Task: estimate the r²SCAN+rVV10 result for MgZn5S4Te2 in Cm.
Answer: volume of the unit cell (24 atoms) 543.6 Å³